Sr3Ag4Zn4 intermetallic (Immm) / r2SCAN meta-GGA / E above hull: 40 meV per atom / cohesive energy Ec: 2.30 eV per atom / DOS at the Fermi level: 0.52 per eV per atom / unenhanced Sommerfeld coefficient γ: 13.5 mJ/(mol K²) / ρ: 5.97 g cm⁻³
NaUPd6 (P4/mmm) / r2SCAN meta-GGA / E above hull: 13 meV per atom / cohesive energy Ec: 4.31 eV per atom / DOS at the Fermi level: 0.62 per eV per atom / unenhanced Sommerfeld coefficient γ: 11.76 mJ/(mol K²) / ρ: 11.18 g cm⁻³ / formation energy with SOC: -0.427 eV per atom
La4Rh2Au5 intermetallic (P2/m) / r2SCAN meta-GGA / E above hull: 19 meV per atom / cohesive energy Ec: 4.81 eV per atom / DOS at the Fermi level: 0.45 per eV per atom / unenhanced Sommerfeld coefficient γ: 11.8 mJ/(mol K²) / ρ: 10.86 g cm⁻³ / formation energy with SOC: -0.834 eV per atom
lanthanum cobalt indium carbide (La2Co2In2C) (C2/m) / r2SCAN meta-GGA / E above hull: 112 meV per atom / cohesive energy Ec: 4.56 eV per atom / DOS at the Fermi level: 0.65 per eV per atom / unenhanced Sommerfeld coefficient γ: 10.64 mJ/(mol K²) / ρ: 7.23 g cm⁻³
CuInSn2 intermetallic (R3m) / r2SCAN meta-GGA / E above hull: 131 meV per atom / cohesive energy Ec: 3.10 eV per atom / DOS at the Fermi level: 0.34 per eV per atom / unenhanced Sommerfeld coefficient γ: 3.20 mJ/(mol K²) / ρ: 7.10 g cm⁻³ / formation energy with SOC: 0.103 eV per atom
B2 NiZn / r2SCAN meta-GGA / E above hull: 11 meV per atom / cohesive energy Ec: 3.30 eV per atom / DOS at the Fermi level: 0.39 per eV per atom / unenhanced Sommerfeld coefficient γ: 1.86 mJ/(mol K²) / ρ: 8.90 g cm⁻³
Mg6Pt2In (Immm) / r2SCAN meta-GGA / E above hull: 61 meV per atom / cohesive energy Ec: 3.18 eV per atom / DOS at the Fermi level: 0.40 per eV per atom / unenhanced Sommerfeld coefficient γ: 8.37 mJ/(mol K²) / ρ: 5.89 g cm⁻³ / formation energy with SOC: -0.494 eV per atom
Ag9InGa2 intermetallic (P4/mmm) / r2SCAN meta-GGA / E above hull: 32 meV per atom / cohesive energy Ec: 2.82 eV per atom / DOS at the Fermi level: 0.31 per eV per atom / unenhanced Sommerfeld coefficient γ: 8.9 mJ/(mol K²) / ρ: 9.73 g cm⁻³
BaMgZnGa (R3m) / r2SCAN meta-GGA / E above hull: 94 meV per atom / cohesive energy Ec: 2.26 eV per atom / DOS at the Fermi level: 0.66 per eV per atom / unenhanced Sommerfeld coefficient γ: 6.20 mJ/(mol K²) / ρ: 4.42 g cm⁻³
Nb2ZnIn intermetallic (P4/mmm) / r2SCAN meta-GGA / E above hull: 51 meV per atom / cohesive energy Ec: 4.29 eV per atom / DOS at the Fermi level: 0.36 per eV per atom / unenhanced Sommerfeld coefficient γ: 3.40 mJ/(mol K²) / ρ: 8.59 g cm⁻³
SrMg10Pd2 intermetallic (Fmmm) / r2SCAN meta-GGA / E above hull: 48 meV per atom / cohesive energy Ec: 2.33 eV per atom / DOS at the Fermi level: 0.46 per eV per atom / unenhanced Sommerfeld coefficient γ: 14.2 mJ/(mol K²) / ρ: 3.10 g cm⁻³
Ag6AuIn intermetallic (P-6m2) / r2SCAN meta-GGA / E above hull: 20 meV per atom / cohesive energy Ec: 2.93 eV per atom / DOS at the Fermi level: 0.23 per eV per atom / unenhanced Sommerfeld coefficient γ: 4.32 mJ/(mol K²) / ρ: 11.18 g cm⁻³ / formation energy with SOC: -0.053 eV per atom
ordered BiSb0.5As0.5 (R3m) / r2SCAN+rVV10 / E above hull: 59 meV per atom / cohesive energy Ec: 2.71 eV per atom / DOS at the Fermi level: 0.16 per eV per atom / unenhanced Sommerfeld coefficient γ: 0.74 mJ/(mol K²) / ρ: 7.99 g cm⁻³ / formation energy with SOC: 0.067 eV per atom
Ni11Ge2Te4 (P4mm) / r2SCAN+rVV10 / E above hull: 22 meV per atom / cohesive energy Ec: 4.46 eV per atom / DOS at the Fermi level: 0.51 per eV per atom / unenhanced Sommerfeld coefficient γ: 20.4 mJ/(mol K²) / ρ: 8.45 g cm⁻³ / formation energy with SOC: -0.213 eV per atom
Y3RhPt2In2Sn (Amm2) / r2SCAN meta-GGA / E above hull: 0.0 meV per atom / cohesive energy Ec: 5.21 eV per atom / DOS at the Fermi level: 0.66 per eV per atom / unenhanced Sommerfeld coefficient γ: 13.95 mJ/(mol K²) / ρ: 9.55 g cm⁻³ / formation energy with SOC: -1.071 eV per atom
ordered IrGa0.5Al0.5 (P4/mmm) / r2SCAN meta-GGA / E above hull: 11 meV per atom / cohesive energy Ec: 5.90 eV per atom / DOS at the Fermi level: 0.25 per eV per atom / unenhanced Sommerfeld coefficient γ: 1.16 mJ/(mol K²) / ρ: 14.66 g cm⁻³ / formation energy with SOC: -0.700 eV per atom